Computed values

LaSeCl (#62) by r2SCAN+D4 -> volume of the conventional unit cell 302.5 Å³, number of formula units Z 4